DFT results

crystal	symmetry	method	electron effective mass m* [mₑ]
CuBa<sub>2</sub>TeS<sub>5</sub>	Cmc2<sub>1</sub>, #36	r2SCAN+rVV10	1.50